Simulation summary

Q: What does r2SCAN give for GaPt2Y2 (Immm)?
A: The σ_abs/V for a small spherical nanoparticle in water at λ = 400–700 nm is 25 μm²/μm³ and the σ_abs/V for a small spherical nanoparticle in water at λ = 700–1350 nm is 5.7 μm²/μm³.

Q: What does r2SCAN give for ZnMg5Ca6 (Cmmm)?
A: The σ_abs/V for a small spherical nanoparticle in water at λ = 400–700 nm is 35 μm²/μm³ and the σ_abs/V for a small spherical nanoparticle in water at λ = 700–1350 nm is 7.9 μm²/μm³.